First-principles data

Na2GaVF8 [Cmmm] by HSE → largest magnitude of the magnetisation integrated over one V-centred atomic sphere 1.50 Bohr magnetons